DFT results

DFT (r2SCAN) run on hexagonal MnZr6Te2 (P-62m, hexagonal) finished: total magnetic moment per formula unit = 2.53 μB